Simulation summary

At the r2SCAN+rVV10 level, bismuth diselenide (space group C2/m) shows a hole mass (along b) of 0.18 m_e, a hole mass (along a) of 0.23 m_e and a hole mass (normal to the ab plane) of 2.3 m_e.
According to r2SCAN+U+rVV10, TiInCs$_{2}$Cl$_{6}$ (space group Immm) has a hole mass (along b) of 1.6 m_e, a hole mass (along a) of 1.7 m_e and a hole mass (along c) of 1.8 m_e.